* tetragonal CdTi2 [I4/mmm, No. 139]: PBEsol volume of the conventional unit cell 105.7 Å³, number of formula units Z 2, volume per atom 17.61 Å³
* hexagonal SnCdTi4C2 [P-6m2, No. 187]: LDA unit-cell volume 113.0 Å³, number of formula units Z 1, volume per atom 14.12 Å³
* Ba2IrAuIn4 [Amm2]: r²SCAN unit-cell volume 441.0 Å³, number of formula units Z 2
* BaAl2SnO6 [R32]: MACE-MPA-0+D3(BJ) (machine-learned potential) unit cell volume (hexagonal axes) 340.8 Å³, number of formula units Z 3
* orthorhombic ordered In0.25Al0.75P0.75Sb0.25 [Pmm2, No. 25]: rev-vdW-DF2 unit cell volume 193.8 Å³, number of atoms in the cell 8
* hexagonal NbSnS2 [P63/mmc, No. 194]: r2SCAN+rVV10 volume of the unit cell 167.0 Å³, number of atoms in the cell 8
* cubic MgH2 [Fm-3m, No. 225]: WC unit cell volume 105.9 Å³, number of atoms in the cell 12
* rhombohedral Ni13La4Br [R-3m, No. 166]: r²SCAN conventional cell volume (hexagonal axes) 955.3 Å³, number of formula units Z 3
* hexagonal Ni5Mn [P-62m, No. 189]: PET-OMat-S (machine-learned potential) volume of the conventional unit cell (Z = 1) 66.64 Å³
* orthorhombic GaTa4Te2Se2S4 [Imm2, No. 44]: r²SCAN unit cell volume (26 atoms) 597.1 Å³
* tetragonal GaBe4NTe4 [I-4, No. 82]: r²SCAN unit cell volume (20 atoms) 397.4 Å³
* Be3SiPS2Br3 [I212121]: r2SCAN+rVV10 unit cell volume (40 atoms) 785.6 Å³
* triclinic Cs2P4S11 [P1, No. 1]: r2SCAN+rVV10 unit-cell volume 448.1 Å³, number of formula units Z 1
* orthorhombic Cr2AsN [Pmmn, No. 59]: r²SCAN unit cell volume 98.64 Å³, number of formula units Z 2
* tetragonal RuCoBaP2 [I-4m2, No. 119]: r2SCAN+rVV10 unit cell volume 186.0 Å³, number of atoms in the cell 10, volume per atom 18.60 Å³
* KAlSeS [C2]: PBEsol volume of the unit cell 504.4 Å³, number of formula units Z 4
* C15 Mg2La [Fd-3m, No. 227]: r²SCAN unit-cell volume 679.7 Å³, number of formula units Z 8
* GeSiCSn [R3m]: rev-vdW-DF2 volume of the unit cell (hexagonal axes, Z = 3) 212.1 Å³
* orthorhombic W2N [Pmmn, No. 59]: r²SCAN cell volume (6 atoms) 72.44 Å³, volume per atom 12.07 Å³
* rhombohedral Sn2NaAs2 [R-3m, No. 166]: PBE unit-cell volume (hexagonal axes) 400.5 Å³, number of formula units Z 3, volume per atom 26.70 Å³
* trigonal Al3CuRu2 [P3m1, No. 156]: rMS-RPBEl unit cell volume 84.59 Å³, number of atoms in the cell 6
* tetragonal AuRh3Ta4 [I4/mmm, No. 139]: PBEsol unit cell volume (Z = 2) 250.9 Å³
* delta-WN: LDA conventional cell volume (2 atoms) 19.91 Å³
* monoclinic AlInTe3 [Cm, No. 8]: r2SCAN+rVV10 volume of the unit cell 339.1 Å³, number of atoms in the cell 10, volume per atom 33.91 Å³